Calculated properties

PET-OMat-S (machine-learned potential) gives ZnZr2N [R-3m] a bulk modulus of 117 GPa.